Ba₂Zr₆BCl₁₇ (space group I4/m, No. 87) was studied in r²SCAN+rVV10, where its vibrational entropy (50 K) equals 107 J/(mol K), its vibrational entropy (100 K) equals 299 J/(mol K), its vibrational entropy (200 K) equals 621 J/(mol K), its vibrational entropy (298 K) equals 850 J/(mol K), its vibrational entropy (600 K) equals 1279 J/(mol K) and its vibrational entropy (1000 K) equals 1607 J/(mol K).

Sc₂Zr₄In₃ (space group C2/m, No. 12) was studied in r2SCAN, where its energy above hull equals 83 meV/atom, its cohesive energy equals 4.54 eV/atom, its states at Fermi level equals 0.70 per eV per atom, its unenhanced Sommerfeld coefficient equals 14.85 mJ/(mol K²) and its density equals 6.49 g/cm³.

Within r2SCAN, ZnTaO₃F (space group P1̄, No. 2) is found to have a vibrational entropy (50 K) of 12.6 J/(mol K), a vibrational entropy (100 K) of 39.0 J/(mol K), a vibrational entropy (200 K) of 91.8 J/(mol K), a vibrational entropy (298 K) of 134.4 J/(mol K), a vibrational entropy (600 K) of 224.4 J/(mol K) and a vibrational entropy (1000 K) of 297.6 J/(mol K).

Within r2SCAN, Nb₂CrFe (space group P4/mmm, No. 123) is found to have an energy above hull of 113 meV/atom, a cohesive energy of 5.16 eV/atom, a states at Fermi level of 0.73 per eV per atom, an unenhanced Sommerfeld coefficient of 6.84 mJ/(mol K²) and a density of 8.30 g/cm³.

VCrRu (space group P3m1) was studied in r2SCAN, where its energy above hull equals 64 meV/atom, its cohesive energy equals 4.97 eV/atom, its states at Fermi level equals 0.83 per eV per atom, its unenhanced Sommerfeld coefficient equals 5.88 mJ/(mol K²) and its density equals 8.52 g/cm³.

Sc₂BiSbO₈ (space group Cmmm, No. 65) was studied in PET-OMAD-S (machine-learned potential), where its lowest optical phonon at the zone centre (negative if imaginary) equals 103.8 cm⁻¹, its mean linear thermal expansion coefficient at 300 K equals 5.072 10⁻⁶/K, its mean Grüneisen parameter at 300 K equals 0.942, its heat capacity at constant pressure at 300 K equals 231.8 J/(mol K) and its entropy at 298.15 K equals 222.6 J/(mol K).

BaMn₂Ge₂ (space group I4/mmm, No. 139) was studied in r2SCAN, where its energy above hull equals 0.0 meV/atom, its cohesive energy equals 3.74 eV/atom, its states at Fermi level equals 0.18 per eV per atom, its unenhanced Sommerfeld coefficient equals 2.10 mJ/(mol K²) and its density equals 5.94 g/cm³.

BaNiRhAs2 (space group I-4m2) was studied in r2SCAN, where its energy above hull equals 43 meV/atom, its cohesive energy equals 4.37 eV/atom, its states at Fermi level equals 0.81 per eV per atom, its unenhanced Sommerfeld coefficient equals 9.55 mJ/(mol K²) and its density equals 7.10 g/cm³.

Within r2SCAN, Pt-substituted Au₃In (5 of 18 Au sites) (remark: it fails the test of stability) is found to have a volume change on forming from the elements of -7.66 %, a heat of formation of -0.217 eV/atom and an energy above competing phases of 0.057 eV/atom.

Within r2SCAN, La₃Ru₂Sn₂ (space group Immm, No. 71) is found to have an energy above hull of 91 meV/atom, a cohesive energy of 4.97 eV/atom, a states at Fermi level of 0.69 per eV per atom, an unenhanced Sommerfeld coefficient of 11.41 mJ/(mol K²), a density of 7.30 g/cm³ and a formation energy with spin-orbit coupling of -0.560 eV/atom.

Hf2Pd3Hg (space group P4mm) was studied in r2SCAN, where its energy above hull equals 0.0 meV/atom, its cohesive energy equals 4.94 eV/atom, its states at Fermi level equals 0.37 per eV per atom, its unenhanced Sommerfeld coefficient equals 5.22 mJ/(mol K²), its density equals 13.75 g/cm³ and its formation energy with spin-orbit coupling equals -0.714 eV/atom.

Within r2SCAN, SrCaCr2O8 (space group I-4m2) is found to have an isochoric heat capacity (50 K) of 47 J/(mol K), an isochoric heat capacity (100 K) of 112 J/(mol K), an isochoric heat capacity (200 K) of 182 J/(mol K), an isochoric heat capacity (298 K) of 220 J/(mol K), an isochoric heat capacity (600 K) of 270 J/(mol K) and an isochoric heat capacity (1000 K) of 287 J/(mol K).

Within PBEsol+DMFT, Y₃CoTe (space group P2₁/m, No. 11) is found to have an electronic heat capacity coefficient γ of 7.790 mJ/(mol K²).

Within r2SCAN, BaZn₂(BO₃)₂ (space group P2₁2₁2₁, No. 19) is found to have a vibrational entropy (50 K) of 25 J/(mol K), a vibrational entropy (100 K) of 73 J/(mol K), a vibrational entropy (200 K) of 157 J/(mol K), a vibrational entropy (298 K) of 224 J/(mol K), a vibrational entropy (600 K) of 373 J/(mol K) and a vibrational entropy (1000 K) of 500 J/(mol K).

Within a learned potential, harmonic, at constant volume, without any electrons' part, on a structure that the potential relaxed and DFT didn't, MgZnBe4N4 (space group P2/m) (element: Zn) is found to have a harmonic heat capacity at 298 K by a learned potential of 146 J/(mol K).

Ho₃GaS₆ (space group Cmc2₁, No. 36) was studied in r2SCAN, where its vibrational entropy (50 K) equals 33 J/(mol K), its vibrational entropy (100 K) equals 102 J/(mol K), its vibrational entropy (200 K) equals 223 J/(mol K), its vibrational entropy (298 K) equals 310 J/(mol K), its vibrational entropy (600 K) equals 476 J/(mol K) and its vibrational entropy (1000 K) equals 602 J/(mol K).

SnTe3 (space group Cmcm) was studied in r²SCAN+rVV10, where its energy above hull equals 66 meV/atom, its cohesive energy equals 2.83 eV/atom, its states at Fermi level equals 0.59 per eV per atom, its unenhanced Sommerfeld coefficient equals 5.56 mJ/(mol K²), its density equals 6.52 g/cm³ and its formation energy with spin-orbit coupling equals -0.080 eV/atom.

Pd₃TeS₃Se₂ (space group Cm, No. 8) was studied in PBEsol+DMFT, where its electronic heat capacity coefficient γ equals 9.558 mJ/(mol K²).

IrCo₅Ni₄ (space group P3m1, No. 156) (at 7.5 GPa) was studied in PBEsol+DMFT, where its electronic heat capacity coefficient γ equals 114.6 mJ/(mol K²).

YZn11Ga (space group C2/m) was studied in r2SCAN, where its energy above hull equals 21 meV/atom, its cohesive energy equals 1.97 eV/atom, its states at Fermi level equals 0.22 per eV per atom, its unenhanced Sommerfeld coefficient equals 6.6 mJ/(mol K²) and its density equals 7.33 g/cm³.

Ti₃Nb₂Sn (space group Cmmm, No. 65) was studied in r2SCAN, where its energy above hull equals 40 meV/atom, its cohesive energy equals 5.23 eV/atom, its states at Fermi level equals 1.06 per eV per atom, its unenhanced Sommerfeld coefficient equals 15.00 mJ/(mol K²), its density equals 6.96 g/cm³ and its formation energy with spin-orbit coupling equals -0.199 eV/atom.

TiWAl (space group Cmcm) was studied in PBEsol+DMFT, where its electronic heat capacity coefficient γ equals 4.869 mJ/(mol K²).

Within PET-OMAD-S (machine-learned potential), TaW (space group Cmme) is found to have a lowest optical phonon at the zone centre (negative if imaginary) of 72.02 cm⁻¹, a mean linear thermal expansion coefficient at 300 K of 5.577 10⁻⁶/K, a mean Grüneisen parameter at 300 K of 1.594, a heat capacity at constant pressure at 300 K of 48.36 J/(mol K) and an entropy at 298.15 K of 73.26 J/(mol K).

TaRh2Au (space group P4/mmm) was studied in r2SCAN, where its energy above hull equals 36 meV/atom, its cohesive energy equals 6.00 eV/atom, its states at Fermi level equals 0.12 per eV per atom, its unenhanced Sommerfeld coefficient equals 1.12 mJ/(mol K²), its density equals 15.88 g/cm³ and its formation energy with spin-orbit coupling equals -0.463 eV/atom.